DFT results

## Mg3PbO (space group Pm-3m), temperature: 300, bands: hse06, doping: 20
Boltzmann transport at a constant relaxation time (r2SCAN's bands fitted to HSE06's, with spin-orbit coupling) results
n-type Seebeck coefficient S (CRTA, n = 10²⁰ cm⁻³, T = 300 K): 13 μV K⁻¹
inertial (conductivity) effective mass at 300 K with 10²⁰ electrons/cm³: 0.15 m_0
Fermi surface complexity factor at 300 K for an electron concentration of 10²⁰ cm⁻³: 5.3
Seebeck coefficient at 300 K and a hole concentration of 10²⁰ cm⁻³ in the constant relaxation time approximation: 25 μV K⁻¹
inertial (conductivity) effective mass at 300 K with 10²⁰ holes/cm³: 0.18 m_0
p-type Fermi surface complexity factor N$_{v}$*K* at 10²⁰ cm⁻³ and 300 K: 12.9